Simulation summary

Crystal	Symmetry	Case	Method	Remark	Result
Ti(0001)/AlF₃(11−20) stack	-	-	r2SCAN+rVV10	the interface didn't stay intact; this method failed a lab check: a work of adhesion's change between two substrates	ideal work of separation (W_sep) 1.66 J/m2; work of adhesion (lesser of the work of separation and twice the metal surface energy) 1.66 J/m2; Young contact angle θ_Y 108 degrees
Ca₂MgSe₃	No. 71	-	SCAN+rVV10	-	ΔE_f -2.0 eV/atom
Hf₂PdNiSi₄	No. 6	Ni(Pd)⁰ defect, supercell size: 32 atoms, reference: pure elements	DFT (r2SCAN)	-	formation energy 0.3 eV
Sr₂CuF₆	No. 32	-	hybrid DFT (HSE06)	-	calculated lowest direct bandgap 4.55 eV